Computed values

Crystal; Symmetry; Functional; Remark; Result
Ta2MoN3 (tantalum molybdenum nitride); #190; DFT-HSE06; -; min. optical phonon freq. at Γ (imag. as negative) 143.6 cm⁻¹
intermetallic Ba2Pd2Ga3; #12; DFT-r2SCAN; -; V/N 23.9 Å³/atom
bcc K (100) deposited on rock-salt MgO (100); -; r²SCAN+rVV10; this method failed a lab check: work of separation; work of separation 0.200 J m-2
Li3Tm2ScSe6; C2/m; DFT-r2SCAN; -; energy offset between the first and second valence bands 0.00 eV
intermetallic ZnGa; #63; DFT-r2SCAN; -; "zz component of the Zn electric-field-gradient tensor in its principal axis system 2.22 ×10²¹ V/m²; Zn quadrupolar asymmetry parameter η_Q 1; absolute value of eQV_zz/h at the zinc nucleus 6.54 MHz; highest-frequency Zn NQR line 1.73 MHz; zz component of the Ga electric-field-gradient tensor in its principal axis system 3.02 ×10²¹ V/m²; Ga quadrupolar asymmetry parameter η_Q 0.70"
orthorhombic nickel germanide; -; DFT-r2SCAN; -; "ħω_p 5.1 eV; rms Fermi velocity 0.69 ×10⁶ m/s; electron–phonon coupling-weighted log-average phonon energy ħω_log 18 meV; root-mean-square phonon energy ħω_2 weighted by electron–phonon coupling 21 meV; product λ⟨ω²⟩ of electron-phonon coupling strength and mean-square phonon energy 96 meV²; median phonon energy weighted by α²F(ω)/ω 19 meV"
Ba5Ta2O10 (barium tantalum oxide); #36; DFT-r2SCAN; signs depend on the cell's orientation; "d32 coefficient for second-harmonic generation 1.51 pm/V; d31 coefficient for second-harmonic generation -1.34 pm/V; d33 coefficient for second-harmonic generation -0.18 pm/V"
Fm-3m Au(111) on I41md NbAs(001); -; r²SCAN+rVV10; -; minimum atom–atom distance between film and substrate 2.73 angstrom